Calculated properties

Calculations on Y2Rh3Ir2B4 (Fmmm) with r2SCAN meta-GGA yield a partial DOS of Y 4d states at EF per eV and Y atom of 0.72, a partial DOS of Rh 4d states at EF per eV and Rh atom of 0.34, a partial DOS of Ir 5d states at EF per eV and Ir atom of 0.19 and a partial DOS of B 2p states at EF per eV and B atom of 0.17.

Calculations on Ti7Bi3 (#12) with r2SCAN meta-GGA yield a partial DOS of Ti 3d states at EF per eV and Ti atom of 0.89, a partial DOS of Bi 6s states at EF per eV and Bi atom of 0.013 and a partial DOS of Bi 6p states at EF per eV and Bi atom of 0.093.

Calculations on La2MnGa6 (#225) with r2SCAN meta-GGA yield a partial DOS of La 5d states at EF per eV and La atom of 0.47, a partial DOS of La 4f states at EF per eV and La atom of 0.088, a partial DOS of Mn 3d states at EF per eV and Mn atom of 0.40, a partial DOS of Ga 4s states at EF per eV and Ga atom of 0.031 and a partial DOS of Ga 4p states at EF per eV and Ga atom of 0.20.

With r2SCAN meta-GGA, we obtain for Sr3Ir4Zn2 (#12) a partial DOS of Sr 4d states at EF per eV and Sr atom of 0.33, a partial DOS of Ir 5d states at EF per eV and Ir atom of 0.96 and a partial DOS of Zn 3d states at EF per eV and Zn atom of 0.018.

Calculations on Zr4C2Sb (#63) with r2SCAN meta-GGA yield a partial DOS of Zr 4d states at EF per eV and Zr atom of 0.45, a partial DOS of C 2p states at EF per eV and C atom of 0.062, a partial DOS of Sb 5s states at EF per eV and Sb atom of 0.004 and a partial DOS of Sb 5p states at EF per eV and Sb atom of 0.041.

Calculations on Hf2AgZn16 (R3m) with r2SCAN meta-GGA yield a partial DOS of Hf 5d states at EF per eV and Hf atom of 0.84, a partial DOS of Ag 4d states at EF per eV and Ag atom of 0.024 and a partial DOS of Zn 3d states at EF per eV and Zn atom of 0.006.

With r2SCAN+rVV10, we obtain for Gd6FeBi2 (#189) a partial DOS of Gd 5d states at EF per eV and Gd atom of 0.59, a partial DOS of Gd 4f states at EF per eV and Gd atom of 0.014, a partial DOS of Fe 3d states at EF per eV and Fe atom of 1.16, a partial DOS of Bi 6s states at EF per eV and Bi atom of 0.007 and a partial DOS of Bi 6p states at EF per eV and Bi atom of 0.12.

Calculations on CuAl (#63) with r2SCAN meta-GGA yield a partial DOS of Cu 3d states at EF per eV and Cu atom of 0.066 and a partial DOS of Al 3p states at EF per eV and Al atom of 0.23.

Calculations on Zr2CrRh (#123) with r2SCAN meta-GGA yield a partial DOS of Zr 4d states at EF per eV and Zr atom of 0.32, a partial DOS of Cr 3d states at EF per eV and Cr atom of 0.53 and a partial DOS of Rh 4d states at EF per eV and Rh atom of 0.22.

Calculations on Y3PtAl3Si2 (#189) with r2SCAN meta-GGA yield a partial DOS of Y 4d states at EF per eV and Y atom of 0.58, a partial DOS of Pt 5d states at EF per eV and Pt atom of 0.32, a partial DOS of Al 3p states at EF per eV and Al atom of 0.28 and a partial DOS of Si 3p states at EF per eV and Si atom of 0.17.

Calculations on Li4Pa3HfSe8 (#166) with r2SCAN meta-GGA yield a partial DOS of Pa 6d states at EF per eV and Pa atom of 0.39, a partial DOS of Pa 5f states at EF per eV and Pa atom of 0.80, a partial DOS of Hf 5d states at EF per eV and Hf atom of 1.28 and a partial DOS of Se 4p states at EF per eV and Se atom of 0.048.

Calculations on SrMo6Te6 (#174) with r2SCAN+rVV10 yield a partial DOS of Sr 4d states at EF per eV and Sr atom of 0.11, a partial DOS of Mo 4d states at EF per eV and Mo atom of 0.24, a partial DOS of Te 5s states at EF per eV and Te atom of 0.002 and a partial DOS of Te 5p states at EF per eV and Te atom of 0.049.

Calculations on Sr3Mg3Ga8 (#71) with r2SCAN meta-GGA yield a partial DOS of Sr 4d states at EF per eV and Sr atom of 0.29, a partial DOS of Ga 4s states at EF per eV and Ga atom of 0.041 and a partial DOS of Ga 4p states at EF per eV and Ga atom of 0.27.

Calculations on Gd2Fe17C3 (#166) with r2SCAN meta-GGA yield a partial DOS of Gd 5d states at EF per eV and Gd atom of 0.43, a partial DOS of Gd 4f states at EF per eV and Gd atom of 0.041, a partial DOS of Fe 3d states at EF per eV and Fe atom of 0.40 and a partial DOS of C 2p states at EF per eV and C atom of 0.55.

Calculations on K2Sc2Bi2Se (#139) with r2SCAN+rVV10 yield a partial DOS of Sc 3d states at EF per eV and Sc atom of 0.18, a partial DOS of Bi 6s states at EF per eV and Bi atom of 0.007, a partial DOS of Bi 6p states at EF per eV and Bi atom of 0.38 and a partial DOS of Se 4p states at EF per eV and Se atom of 0.058.

With r2SCAN meta-GGA, we obtain for LaCuAl4Ge2 (#166) a partial DOS of La 5d states at EF per eV and La atom of 0.50, a partial DOS of La 4f states at EF per eV and La atom of 0.052, a partial DOS of Cu 3d states at EF per eV and Cu atom of 0.022, a partial DOS of Al 3p states at EF per eV and Al atom of 0.094, a partial DOS of Ge 4s states at EF per eV and Ge atom of 0.008 and a partial DOS of Ge 4p states at EF per eV and Ge atom of 0.12.